DFT results

crystal & space group & case & functional & remark & result \\
\hline
ZnAs & Pbca & electrons & HSE06 with spin–orbit coupling & - & S (900 K, doping 1e+18 cm⁻³) -558 μV/K; S (900 K, doping 1e+19 cm⁻³) -418 μV/K; S (900 K, doping 1e+20 cm⁻³) -229 μV/K; S (900 K, doping 1e+21 cm⁻³) -91 μV/K \\
kesterite-type copper magnesium tin selenide & - & n-type conduction & HSE06 with spin–orbit coupling & - & S (900 K, doping 1e+18 cm⁻³) -422 μV/K; S (900 K, doping 1e+19 cm⁻³) -248 μV/K; S (900 K, doping 1e+20 cm⁻³) -143 μV/K \\
trigonal SrCaMgF6 & P-31c, No. 163 & n-type conduction & HSE06 with spin–orbit coupling & - & S (900 K, doping 1e+18 cm⁻³) -562 μV/K; S (900 K, doping 1e+19 cm⁻³) -365 μV/K; S (900 K, doping 1e+20 cm⁻³) -181 μV/K \\
monoclinic tantalum diantimonide & C2/m, No. 12 & n-type conduction & r²SCAN with spin–orbit coupling & The undoped crystal's own electrons and holes change the coefficient by 10 μV/K or more up to 10²⁰ per cm³ at 300 K, up to 10²⁰ at 600 K and up to 10²¹ at 900 K, and the second set's often at heavier doping and lower temperature too. Those values hang on the overlap, and on giving electrons and holes the same relaxation time. HSE06 gives these bands no gap & S (900 K, doping 1e+18 cm⁻³) -26 μV/K; S (900 K, doping 1e+19 cm⁻³) -27 μV/K; S (900 K, doping 1e+20 cm⁻³) -34 μV/K; S (900 K, doping 1e+21 cm⁻³) -55 μV/K \\